Simulation summary

* Ca2Eu2P2O (space group I4/mmm): r2SCAN meta-GGA energy above hull 0.0 meV/atom, cohesive energy 4.50 eV/atom, states at Fermi level 0.12 per eV per atom, unenhanced Sommerfeld coefficient 1.96 mJ/(mol K²), density 4.84 g/cm³
* Zr2NiCu3Al2 (space group P3m1): r2SCAN meta-GGA energy above hull 14 meV/atom, cohesive energy 4.82 eV/atom, states at Fermi level 0.35 per eV per atom, unenhanced Sommerfeld coefficient 6.64 mJ/(mol K²), density 6.69 g/cm³
* Sc3Zn3Al (space group Imm2): r2SCAN meta-GGA energy above hull 50 meV/atom, cohesive energy 3.26 eV/atom, states at Fermi level 0.61 per eV per atom, unenhanced Sommerfeld coefficient 10.08 mJ/(mol K²), density 4.58 g/cm³
* Cs3LiSc2Cl9 (space group P-3m1): r²SCAN+rVV10 energy above hull 16 meV/atom, cohesive energy 4.03 eV/atom, states at Fermi level 0.25 per eV per atom, unenhanced Sommerfeld coefficient 8.8 mJ/(mol K²), density 3.38 g/cm³
* TiPd2Zn (space group I4/mmm): r2SCAN meta-GGA energy above hull 0.0 meV/atom, cohesive energy 4.22 eV/atom, states at Fermi level 0.32 per eV per atom, unenhanced Sommerfeld coefficient 3.00 mJ/(mol K²), density 9.32 g/cm³
* TiCu2Ni2 (space group I4/mmm): PBEsol+DMFT electronic heat capacity coefficient γ 15.130 mJ/(mol K²)
* La2CuN2F2 (space group I4/mmm): r2SCAN meta-GGA isochoric heat capacity (50 K) 30.8 J/(mol K), isochoric heat capacity (100 K) 82.6 J/(mol K), isochoric heat capacity (200 K) 134.4 J/(mol K), isochoric heat capacity (298 K) 153.3 J/(mol K), isochoric heat capacity (600 K) 168.7 J/(mol K), isochoric heat capacity (1000 K) 172.2 J/(mol K)
* BaAg2S2 (space group I4/mmm): DFT (PBEsol) lowest optical phonon at the zone centre (negative if imaginary) 47.11 cm⁻¹, mean linear thermal expansion coefficient at 300 K 23.20 10⁻⁶/K, thermal expansion coefficient across the c axis at 300 K 25.04 10⁻⁶/K, thermal expansion coefficient along the c axis at 300 K 19.51 10⁻⁶/K, mean Grüneisen parameter at 300 K 2.459, heat capacity at constant pressure at 300 K 126.35 J/(mol K)